NaMgCd$_{3}$P$_{3}$ in No. 166 / DFT-r2SCAN / volume of the unit cell (hexagonal axes): 1076 Å³ / number of atoms in the cell: 48 / volume per atom: 22.41 Å³
C$_{2}$N$_{4}$O$_{4}$Se$_{3}$ in No. 15 / r²SCAN+D3(BJ) / volume of the unit cell (52 atoms): 830.0 Å³
LaRuSi in P4/nmm / DFT-r2SCAN / volume of the unit cell: 129.4 Å³ / number of atoms in the cell: 6
PbP$_{6}$ in No. 2 / SevenNet-0 (machine-learned potential) / volume of the unit cell: 156.5 Å³ / number of formula units Z: 1
ordered Sn$_{0.25}$Si$_{0.75}$O$_{2}$ in No. 160 / MACE-MPA-0 (machine-learned potential) / volume of the unit cell (hexagonal axes, 36 atoms): 711.4 Å³
Ta$_{3}$Al$_{2}$C in No. 213 / DFT-r2SCAN / volume of the unit cell (24 atoms): 351.1 Å³ / volume per atom: 14.63 Å³
SrY$_{2}$Si$_{2}$ in No. 99 / DFT-PBE / volume of the unit cell (Z = 1): 184.0 Å³ / volume per atom: 36.81 Å³
PbZnSe$_{2}$ in No. 156 / rev-vdW-DF2 / volume of the unit cell (Z = 2): 211.1 Å³
LiOH in No. 129 / DFT (LDA) / volume of the unit cell (6 atoms): 48.01 Å³
Zr$_{3}$Ti$_{2}$Zn in No. 123 / DFT-HSE06 / volume of the unit cell (6 atoms): 119.4 Å³
NiSnTe$_{3}$ in No. 2 / r²SCAN+rVV10 / volume of the unit cell (60 atoms): 1652 Å³ / volume per atom: 27.53 Å³
KNaLiVTe$_{4}$ in No. 82 / SevenNet-l3i5 (machine-learned potential) / volume of the unit cell: 528.3 Å³ / number of atoms in the cell: 16 / volume per atom: 33.02 Å³
ordered Mg$_{0.5}$Zn$_{0.5}$S$_{0.25}$Se$_{0.75}$ in No. 25 / DFT-PBEsol / volume of the unit cell (8 atoms): 186.6 Å³ / volume per atom: 23.32 Å³
K$_{2}$HgSnSe$_{4}$ in No. 121 / SG4 / volume of the unit cell: 447.1 Å³ / number of formula units Z: 2
La$_{2}$ReO$_{5}$ in No. 87 / DFT-PBE / volume of the unit cell (32 atoms): 488.6 Å³
Cs3Au2Cl2Br3 in I4/mmm / DFT-r2SCAN / volume of the unit cell: 745.3 Å³ / number of atoms in the cell: 20